DFT results

| Compound | Symmetry | Case | Theory | Remark | Result |
|---|---|---|---|---|---|
| orthorhombic CeIn4Pd | Cmcm | - | r2SCAN | - | mean atoms-in-molecules (AIM) charge on Ce 1.37 e; mean atoms-in-molecules (AIM) charge on Pd -1.01 e; mean atoms-in-molecules (AIM) charge on In -0.09 e |
| monoclinic Al3V2 | C2/m | +1% uniaxial strain along [001] | MN15-L | - | DOS within ~0.2 eV of EF 0.326 states/eV per atom |
| RbDyS2 | R-3m | Zr on Dy's site | r²SCAN+rVV10 with HSE06 band edges | further charges may be stable; 4f levels left out | donor level (+/0) above Ev 2.45 eV; donor level (+/0) below Ec 0.74 eV |
| KLiBi2S4 | Cmcm | (001) surface | band alignment in G0W0 (on r²SCAN's bands) | - | G0W0 ionization potential of the most stable surface 4.94 eV; EA (G0W0, most stable surface) 3.28 eV |
| monoclinic Br6H2W | C2/c | - | r²SCAN+U+rVV10 | - | principal EFG component Vzz at the W site -15.2 ×10²¹ V/m²; asymmetry parameter η of the W EFG tensor 0.39; principal EFG component Vzz at the H site 1.74 ×10²¹ V/m²; asymmetry parameter η of the H EFG tensor 0.02; modulus of the hydrogen nuclear quadrupole coupling e²Qq/h 0.120 MHz; frequency of the uppermost H NQR line 0.091 MHz |
| SrSn4Se5 | Immm | -3% uniaxial strain along [010], other dimensions held | PET-OMAD-S (machine-learned potential) | - | lowest ω_opt(Γ) (< 0 if imaginary) 39.96 cm^-1 |
| monoclinic Fe2Ni4Y3 | C2/m | - | r2SCAN | - | product of resistivity and electron mean free path along the least favourable axis 40.3 ×10⁻¹⁶ Ω m² |
| rhombohedral La6O12Pu | R-3 | - | r2SCAN | - | magnetic moment 0.1 μ_B/atom |
| orthorhombic C6H8BKN4 | Cmc21 | - | r²SCAN+rVV10 | - | conduction-band effective mass 2.10 mₑ |
| orthorhombic H2S3Si2 | Pnma | - | HSE06+D3 | - | ΔEf -0.5 eV/atom |
| NaH3Se2O6 | P21/c | - | r2SCAN | - | mean atoms-in-molecules (AIM) charge on Na 0.90 e; mean atoms-in-molecules (AIM) charge on H 0.65 e; mean atoms-in-molecules (AIM) charge on Se 2.08 e; mean atoms-in-molecules (AIM) charge on O -1.17 e |
| monoclinic C15H17BrN2O4 | P21 | - | r²SCAN+rVV10 | - | mean atoms-in-molecules (AIM) charge on C 0.40 e; mean atoms-in-molecules (AIM) charge on H 0.09 e; mean atoms-in-molecules (AIM) charge on O -1.22 e; mean atoms-in-molecules (AIM) charge on N -1.29 e; mean atoms-in-molecules (AIM) charge on Br -0.16 e |
| orthorhombic Ga3Hf4Pt | Pmm2 | - | r2SCAN | - | absorption cross section per unit volume of a small sphere in water from 400 to 700 nm 18 μm²/μm³; absorption cross section per unit volume of a small sphere in water from 700 to 1350 nm 5.4 μm²/μm³ |
| Pd2CuIn3 | P4/mmm | - | r2SCAN | - | mean atoms-in-molecules (AIM) charge on Pd -0.62 e; mean atoms-in-molecules (AIM) charge on Cu -0.19 e; mean atoms-in-molecules (AIM) charge on In 0.48 e |
| CuIn2PSe2 | I-4m2 | electrons | r²SCAN + spin-orbit coupling | The undoped crystal's own electrons and holes change the coefficient by 10 μV/K or more up to 10¹⁸ per cm³ at 600 K and up to 10¹⁹ at 900 K, and the second set's often at heavier doping and lower temperature too. Those values hang on the gap, and on giving electrons and holes the same relaxation time. r2SCAN usually makes a gap too narrow | Seebeck coefficient at 300 K and a carrier concentration of 1e+19 cm⁻³ -49 uV/K |
| tetragonal Ga4MnPt3Sr2 | P-4m2 | - | r2SCAN | - | n(Ga 4p) per atom summed over filled states 2.4; gallium 4p band centre (filled states only, Fermi level at zero) -2.96 eV |
| NaCuPd2F8 | P-1 | - | r2SCAN | - | effective mass of holes in a direction inclined at 8° to [111] 9.1 mₑ; effective mass of holes in a direction inclined at 14° to [11−1] 38 mₑ |
| rhombohedral Cl6In2LaNa | R3 | - | r2SCAN | doubtful: two programs disagree under PBEsol | calculated energy gap 3.9 eV |
| monoclinic Cd3Li9Sr | C2/m | - | r2SCAN | - | atomic volume 22 A^3/atom |
| orthorhombic CaO2Zn | Pna21 | native O interstitial, in the growth that favours it most | r²SCAN with HSE06 band edges | - | formation energy in the +1 charge state with the Fermi level at the valence band maximum 2.19 eV; formation energy in the 0 charge state with the Fermi level at the valence band maximum 2.08 eV; formation energy in the -1 charge state with the Fermi level at the valence band maximum 4.05 eV; formation energy in the -2 charge state with the Fermi level at the valence band maximum 6.36 eV |
| Pt2Si | P-62m | electrons | r²SCAN + spin-orbit coupling | The undoped crystal's own electrons and holes change the coefficient by 10 μV/K or more up to 10²¹ per cm³ at 300 K, up to 10²¹ at 600 K and up to 10²¹ at 900 K, and the second set's often at heavier doping and lower temperature too. Those values, of which some even have their sign reversed, hang on the overlap, and on giving electrons and holes the same relaxation time. HSE06 gives these bands no gap | Seebeck coefficient at 900 K and a carrier concentration of 1e+18 cm⁻³ 19 uV/K; Seebeck coefficient at 900 K and a carrier concentration of 1e+19 cm⁻³ 19 uV/K; Seebeck coefficient at 900 K and a carrier concentration of 1e+20 cm⁻³ 19 uV/K; Seebeck coefficient at 900 K and a carrier concentration of 1e+21 cm⁻³ 18 uV/K |
| Mg3Hf2In3 | Pmmm | - | r2SCAN | - | unscreened Drude plasma energy 4.50 eV; lowest of the three principal unscreened plasma energies 4.36 eV; lowest plasmon energy 12.78 eV; total solar absorptance of an opaque surface 44 %; luminous transmittance T_lum for a 10 nm thin film 20 %; hyperbolic bandwidth 0.00 eV |
| tetragonal BiCl2Sr2 | I4/mmm | - | PBEsol | without LO-TO splitting | highest optical phonon frequency at Γ 252 cm^-1 |
| orthorhombic CaO4Pb3 | Cmmm | - | PBEsol | - | modulus of rigidity (Hill average) 46.07 GPa; Young's modulus (Voigt–Reuss–Hill average) 120.2 GPa; ν_VRH 0.305; longitudinal acoustic velocity (polycrystalline average) 4.236 km s⁻¹; polycrystalline transverse sound velocity 2.244 km s⁻¹; Debye temperature (elastic) 293.5 K |
| tetragonal FeGeRu4Zn2 | P4/mmm | - | r2SCAN | - | density of states at the Fermi level 0.90 per eV per atom |
| orthorhombic Si3Y2 | Imm2 | - | r2SCAN | - | plasma frequency 2.48 eV; vF,rms 4.47 ×10⁵ m/s; resistivity–mean free path product (ρλ) 38.1 ×10⁻¹⁶ Ω m²; lowest plasma frequency ωp 1.88 eV; maximum plasma frequency 2.91 eV; resistivity–mean free path product along the best axis 28.3 ×10⁻¹⁶ Ω m² |
| rhombohedral HfN2Ti2 | R-3m | - | r2SCAN | - | bulk modulus B0 219 GPa |
| trigonal F6GeK2 | P-3m1 | H in an interstitial position | r²SCAN with HSE06 band edges | - | transition level (+/-) above Ev 6.27 eV; transition level (+/-) below Ec 2.47 eV |
| tetragonal AlCaLaO4 | I4mm | at 600 K | r2SCAN | - | a-axis lattice thermal conductivity 4.2 W m⁻¹ K⁻¹; lattice thermal conductivity along the b axis 4.2 W m⁻¹ K⁻¹; lattice part of the thermal conductivity along c 2.7 W m⁻¹ K⁻¹ |
| orthorhombic Pd2RhSc4 | Cmmm | - | r2SCAN | - | real part of the relative permittivity at 633 nm -5.8; imaginary part of the dielectric function at 633 nm 12 |
| tetragonal Ca2Ga3PtZn4 | P-4m2 | - | r2SCAN | - | perceptual lightness L* 83; redness (a*) -4; yellowness (b*) 7; CIELAB chroma C* 8 |
| triclinic GaSe2 | P1 | Se-site Br, site 1a at 0.5 0.89 0.24 | r²SCAN+rVV10 with HSE06 band edges | - | zero-phonon line for electron capture in charge state 0 0.86 eV; reorganisation energy λ for electron capture by a centre of charge 0 0.98 eV; mean phonon energy of the q → q − 1 electron-capture transition with q = 0 9 meV; lower bound on the Huang–Rhys factor S for electron capture in charge state 0 105.0; classical barrier for nonradiative electron capture in the 0 charge state 0.00 eV |